## LaAgPt2Al2 (Cccm)
r2SCAN meta-GGA results
Pt–neighbour distance averaged over the 8 closest atoms: 2.712 Å